Simulation summary

[DFT (r2SCAN)] tetragonal TiVPd (P4/nmm): distance to the convex hull = 12 meV atom⁻¹, cohesive energy per atom = 4.85 eV/atom, total DOS at the Fermi energy = 0.84 per eV per atom, Sommerfeld parameter γ from the bare DOS at EF = 5.94 mJ/(mol K²), ρ_calc = 7.58 g cm⁻³
[DFT (r2SCAN)] orthorhombic PdZnIn (Cmcm): distance to the convex hull = 28 meV atom⁻¹, cohesive energy per atom = 3.10 eV/atom, total DOS at the Fermi energy = 0.27 per eV per atom, Sommerfeld parameter γ from the bare DOS at EF = 1.92 mJ/(mol K²), ρ_calc = 9.20 g cm⁻³
[DFT (r2SCAN)] orthorhombic ordered Zr₀.₅Ti₀.₅ (Pmc2₁): distance to the convex hull = 51 meV atom⁻¹, cohesive energy per atom = 5.14 eV/atom, total DOS at the Fermi energy = 0.74 per eV per atom, Sommerfeld parameter γ from the bare DOS at EF = 1.74 mJ/(mol K²), ρ_calc = 5.67 g cm⁻³
[DFT (r2SCAN)] cubic TiRhPdCu (F-43m): distance to the convex hull = 40 meV atom⁻¹, cohesive energy per atom = 5.07 eV/atom, total DOS at the Fermi energy = 0.37 per eV per atom, Sommerfeld parameter γ from the bare DOS at EF = 3.48 mJ/(mol K²), ρ_calc = 9.65 g cm⁻³
[DFT (r2SCAN)] MgAgAl2 (Cmcm): distance to the convex hull = 35 meV atom⁻¹, cohesive energy per atom = 3.02 eV/atom, total DOS at the Fermi energy = 0.28 per eV per atom, Sommerfeld parameter γ from the bare DOS at EF = 2.64 mJ/(mol K²), ρ_calc = 4.24 g cm⁻³
[DFT (r2SCAN)] monoclinic La₈Sn₂Si (C2/m): distance to the convex hull = 76 meV atom⁻¹, cohesive energy per atom = 4.39 eV/atom, total DOS at the Fermi energy = 1.03 per eV per atom, Sommerfeld parameter γ from the bare DOS at EF = 26.8 mJ/(mol K²), ρ_calc = 6.46 g cm⁻³, E_form (SOC) = -0.518 eV/atom
[DFT (r2SCAN)] tetragonal YRhAg₂ (I4/mmm): distance to the convex hull = 23 meV atom⁻¹, cohesive energy per atom = 4.24 eV/atom, total DOS at the Fermi energy = 0.30 per eV per atom, Sommerfeld parameter γ from the bare DOS at EF = 2.88 mJ/(mol K²), ρ_calc = 9.26 g cm⁻³
[DFT (r2SCAN)] orthorhombic TiNb₆Rh (Cmmm): distance to the convex hull = 78 meV atom⁻¹, cohesive energy per atom = 6.23 eV/atom, total DOS at the Fermi energy = 1.03 per eV per atom, Sommerfeld parameter γ from the bare DOS at EF = 19.36 mJ/(mol K²), ρ_calc = 8.55 g cm⁻³
[PBEsol+DMFT] orthorhombic MoNi₃ (Pmmn), ε_biax = +0.8% in the (001) plane: Sommerfeld constant = 10.320 mJ/(mol K²)
[DFT (r2SCAN)] Au10In3 with Pb on 2 of 6 In sites: volume change on formation from the elements = -3.93 %, formation enthalpy = -0.0841 eV/atom, formation energy relative to competing phases = 0.0180 eV/atom
[a learned potential, harmonic, on a structure that the potential relaxed and DFT didn't] rhombohedral La₅Y₂Ga₇O₂₁ (R3): ω_upper/ω_lower of the lowest phonon gap (MLIP, 1 if none) = 1.05, zero-point energy from a machine-learned potential = 61.8 meV atom⁻¹, vibrational entropy at 298 K by a learned potential = 728 J/(mol K)
[DFT-PBEsol] orthorhombic AgAlSeTe (I2₁2₁2₁): lowest q = 0 optical phonon frequency ν_opt (minus sign if imaginary) = 23.88 cm⁻¹, directionally averaged linear coefficient of thermal expansion (CTE) at 300 K = 4.711 ppm/K, Grüneisen parameter at 300 K = 0.527, molar heat capacity at constant pressure and 300 K = 93.80 J/(mol K), entropy S at T = 298.15 K = 160.44 J/(mol K)
[PBEsol+DMFT] tetragonal SrCo₂N₂ (I4/mcm): Sommerfeld constant = 2.610 mJ/(mol K²)
[r2SCAN+rVV10] orthorhombic La₂GaTe (Cmcm): distance to the convex hull = 36 meV atom⁻¹, cohesive energy per atom = 4.75 eV/atom, total DOS at the Fermi energy = 0.34 per eV per atom, Sommerfeld parameter γ from the bare DOS at EF = 3.20 mJ/(mol K²), ρ_calc = 6.35 g cm⁻³, E_form (SOC) = -1.252 eV/atom
[DFT (r2SCAN)] orthorhombic Ni₆Be₅B (Cmmm): distance to the convex hull = 35 meV atom⁻¹, cohesive energy per atom = 4.82 eV/atom, total DOS at the Fermi energy = 0.38 per eV per atom, Sommerfeld parameter γ from the bare DOS at EF = 10.8 mJ/(mol K²), ρ_calc = 6.64 g cm⁻³
[DFT (r2SCAN)] Fe5ZnAl6 (Cmmm): distance to the convex hull = 43 meV atom⁻¹, cohesive energy per atom = 4.05 eV/atom, total DOS at the Fermi energy = 0.34 per eV per atom, Sommerfeld parameter γ from the bare DOS at EF = 9.7 mJ/(mol K²), ρ_calc = 5.42 g cm⁻³
[PBEsol+DMFT] trigonal ZrCo₂P₂ (P-3m1): Sommerfeld constant = 13.770 mJ/(mol K²)
[DFT (r2SCAN)] TiSnO4 (I41md): lattice vibrational entropy at 50 K = 5.4 J/(mol K), lattice vibrational entropy at 100 K = 22.2 J/(mol K), lattice vibrational entropy at 200 K = 65.4 J/(mol K), lattice vibrational entropy at 298 K = 105.0 J/(mol K), lattice vibrational entropy at 600 K = 193.8 J/(mol K), lattice vibrational entropy at 1000 K = 265.8 J/(mol K)
[PBEsol+DMFT] CoAuAgSn2 (P3m1), (11-20) surface, 4.3 Å film: Sommerfeld constant = 16.830 mJ/(mol K²)
[a learned potential, harmonic, at constant volume, without any electrons' part, on a structure that the potential relaxed and DFT didn't] Ti2GaN (P63/mmc), element: Ga: MLIP harmonic CV(298 K) = 80.0 J/(mol K)
[DFT (r2SCAN)] cubic LaYIrPd (F-43m): distance to the convex hull = 91 meV atom⁻¹, cohesive energy per atom = 5.62 eV/atom, total DOS at the Fermi energy = 0.56 per eV per atom, Sommerfeld parameter γ from the bare DOS at EF = 5.24 mJ/(mol K²), ρ_calc = 9.86 g cm⁻³, E_form (SOC) = -0.781 eV/atom
[DFT (r2SCAN)] bulk PdSb: volume change on formation from the elements = -11.3 %, formation enthalpy = -84.2 kJ/mol, formation energy relative to competing phases = -6.6 kJ/mol, tensile modulus = 92.5 GPa, bulk modulus of elasticity = 115 GPa, modulus of elasticity in shear = 34 GPa
[DFT (r2SCAN)] monoclinic V₃Ni₄As₄ (Pm): distance to the convex hull = 0.0 meV atom⁻¹, cohesive energy per atom = 4.49 eV/atom, total DOS at the Fermi energy = 0.45 per eV per atom, Sommerfeld parameter γ from the bare DOS at EF = 11.8 mJ/(mol K²), ρ_calc = 7.42 g cm⁻³
[r2SCAN, harmonic] tetragonal Ba₃Ru₂O₇ (I4/mmm): r2SCAN ratio of the top to the bottom of the first phonon gap (1 if gapless) = 1.03, zero-point energy (ZPE) calculated with r2SCAN = 49.9 meV atom⁻¹, harmonic vibrational entropy at 298 K from r2SCAN = 295 J/(mol K)